Computed values

At the r2SCAN level, cubic ZnS shows a hole effective mass m_h* harmonically averaged over directions of 0.399 mₑ. As measured, it has a hole mass of 0.59 m_e (zincblende, 300 K).
According to r2SCAN, PdTeO4 [#14] has an E_hull of 68 meV per atom, a crystal binding energy relative to isolated atoms of 3.70 eV per atom, a mass per unit volume of 6.82 g cm⁻³ and a formation energy with SOC of -0.737 eV per atom.
At the r2SCAN level, WFe6Al5 [#65] shows a computed band gap with SOC of 0.00 eV.
According to r2SCAN, Ti3CrC [#123] has a maximum atomic magnetic moment μ_max of 2.35 Bohr magnetons, a μ_0M of 0.00 T, a magnitude of the spin polarisation P at the Fermi energy of 0.00 % and an E(lowest non-FM order) − E(FM) of -325 meV per magnetic atom.
According to MACE-MPA-0 (machine-learned potential), LiTaO2 [P63/mmc] has a lowest Γ-point phonon frequency excluding acoustic modes (imaginary reported as negative) of 57.96 cm^-1.
At the r²SCAN with HSE06 band edges level, a lithium substitutional on magnesium in CaMgP2O7 [#2] (in the growth that favours it most) (remark: further charges may be stable) shows a defect formation energy of the 0 charge state for E_F at the valence band edge of 1.39 eV and a defect formation energy of the -1 charge state for E_F at the valence band edge of 3.22 eV.
According to r2SCAN, BaZnF5 [#71] has a local magnetic moment on Zn of 0.30 Bohr magnetons.
According to r²SCAN+rVV10, Cs3CaHg2Cl9 [#164] has a formation energy per atom of -1.89 eV per atom.